Computed values

formula	symmetry	functional	m.p. (universal ML force field) [K]	heat of fusion by a universal potential [kJ/mol]	relative volume change upon melting from a universal machine-learning interatomic potential [%]
Zr5BSb3	P63/mcm	PET-MAD, by thermodynamic integration	2329	353.7	10.7
CsIn₃O₅	Pnma, no. 62	PET-MAD, by thermodynamic integration	1743	144.9	14.0
Zr₂Cu₈Be₉	R3̄m, no. 166	PET-MAD, by thermodynamic integration	1209	310	3.6
Zr₅CuGe₃	P6₃/mcm, no. 193	PET-MAD, by thermodynamic integration	2005	246.6	6.3
MnRhSi	Pnma	PET-OMat, by thermodynamic integration	1375	57.9	-0.7
elpasolite Rb₂NaYF₆	-	PET-MAD, by thermodynamic integration	1053	104	13.6
Y₃Ru	Pnma, no. 62	PET-MAD, by thermodynamic integration	1333	48.4	1.9
ε-NiIn	-	PET-OMat, by thermodynamic integration	1113	40.2	2.1
Zr₅Ga₃Ge	P6₃/mcm, no. 193	PET-OMAD, by thermodynamic integration	1641	154.8	2.5
Zr₅SiSb₃	P6₃/mcm, no. 193	PET-MAD, by thermodynamic integration	2110	294.3	10.6
Zr₅CuSn₃	P6₃/mcm, no. 193	PET-MAD, by thermodynamic integration	2080	342.0	7.0